Simulation summary

| formula | symmetry | theory | magnetic moment [μB per formula unit] |
|---|---|---|---|
| Ta3Ir12As2 | C222 | r2SCAN | 0.00 |